{"compound": "Pnma NiSi(011) on Pmc21 AlGaN2(010) [wurtzite (10-10)]", "method": "r2SCAN+rVV10", "shortest interatomic distance across the interface [Å]": 1.78, "potential step due to the interface dipole [eV]": 0.64}
{"compound": "cubic ZnS(110) covered by tetragonal Sn(110)", "method": "r2SCAN+rVV10", "shortest interatomic distance across the interface [Å]": 2.59, "potential step due to the interface dipole [eV]": -0.580}
{"compound": "orthorhombic GeF2(011) covered by hexagonal C(0001)", "method": "r2SCAN+rVV10", "shortest interatomic distance across the interface [Å]": 3.10, "potential step due to the interface dipole [eV]": -0.200}
{"compound": "kesterite-type Cu2ZnSnS4(100) covered by orthorhombic NiGe(001)", "method": "r2SCAN+rVV10", "shortest interatomic distance across the interface [Å]": 2.21, "potential step due to the interface dipole [eV]": -0.52}
{"compound": "W5Si3-type V5Si3(101) covered by cubic ZrB12(111)", "method": "r2SCAN+rVV10", "shortest interatomic distance across the interface [Å]": 1.99}
{"compound": "tetragonal AlInAs2(001) [zincblende (100)] covered by face-centered cubic Pt(100)", "method": "r2SCAN+rVV10", "shortest interatomic distance across the interface [Å]": 2.43, "potential step due to the interface dipole [eV]": 1.80}
{"compound": "tetragonal BaTiO3(100) covered by B2 ThTe(110)", "method": "r2SCAN+rVV10", "shortest interatomic distance across the interface [Å]": 2.26, "potential step due to the interface dipole [eV]": -1.47}
{"compound": "P63/mmc La(0001) on I4/mmm Bi2O2Se(101)", "method": "r2SCAN+rVV10", "shortest interatomic distance across the interface [Å]": 2.35}
{"compound": "I4/mmm In(101) on F-43m BAs(111)A, fit 2", "method": "r2SCAN+rVV10", "shortest interatomic distance across the interface [Å]": 2.31, "potential step due to the interface dipole [eV]": -1.32}
{"compound": "spinel ZnRh2O4(110) covered by B2 NdZn(110)", "method": "r2SCAN+rVV10", "shortest interatomic distance across the interface [Å]": 2.21, "potential step due to the interface dipole [eV]": -1.67}
{"compound": "cubic InSb(110) covered by hexagonal HfB2(10-11)", "method": "r2SCAN+rVV10", "shortest interatomic distance across the interface [Å]": 2.27, "potential step due to the interface dipole [eV]": 0.251}
{"compound": "rhombohedral Bi2Te3(0001) covered by rhombohedral Y2C(0001)", "method": "r2SCAN+rVV10", "shortest interatomic distance across the interface [Å]": 2.91}
{"compound": "orthorhombic Ba2In2O5(100) covered by full-Heusler Co2MnSn(100)", "method": "r2SCAN+rVV10", "shortest interatomic distance across the interface [Å]": 1.80}
{"compound": "F-43m InAs(100) on F-43m CdS(100), fit 2", "method": "r2SCAN+rVV10", "shortest interatomic distance across the interface [Å]": 2.57}
{"compound": "tetragonal Si3Ge(110) [diamond structure (100)] covered by cubic RuAl(100)", "method": "r2SCAN+rVV10", "shortest interatomic distance across the interface [Å]": 2.29, "potential step due to the interface dipole [eV]": -0.07}
{"compound": "Pm-3m ZrRh3(110) on Cc Cu2SnS3(010)", "method": "r2SCAN+rVV10", "shortest interatomic distance across the interface [Å]": 2.24, "potential step due to the interface dipole [eV]": -0.51}
{"compound": "orthorhombic GeS(001) covered by orthorhombic Ru2Si(010)", "method": "r2SCAN+rVV10", "shortest interatomic distance across the interface [Å]": 2.26, "potential step due to the interface dipole [eV]": 0.31}
{"compound": "tetragonal Bi2OS2(001) covered by hexagonal SrPd5(0001)", "method": "r2SCAN+rVV10", "shortest interatomic distance across the interface [Å]": 2.32}
{"compound": "cubic spinel ZnAl2S4(100) covered by tetragonal Mo5Si3(100)", "method": "r2SCAN+rVV10", "shortest interatomic distance across the interface [Å]": 2.37}
{"compound": "tetragonal CuBSe2(101) covered by hexagonal ScB2(10-11)", "method": "r2SCAN+rVV10", "shortest interatomic distance across the interface [Å]": 1.99, "potential step due to the interface dipole [eV]": -0.63}
{"compound": "B3 AlSb(100) covered by trigonal Ti2O(0001), lattice match 4", "method": "r2SCAN+rVV10", "shortest interatomic distance across the interface [Å]": 2.64, "potential step due to the interface dipole [eV]": 0.418}
{"compound": "Fm-3m Al(111) on Fd-3m LaPt2(111)", "method": "r2SCAN+rVV10", "shortest interatomic distance across the interface [Å]": 2.49}
{"compound": "P-6m2 MoP(10-11) on F-43m VFeSb(110)", "method": "r2SCAN+rVV10", "shortest interatomic distance across the interface [Å]": 2.20, "potential step due to the interface dipole [eV]": 0.182}
{"compound": "trigonal BiPO4(0001) covered by hexagonal Hf2S(10-10)", "method": "r2SCAN+rVV10", "shortest interatomic distance across the interface [Å]": 2.00, "potential step due to the interface dipole [eV]": -0.35}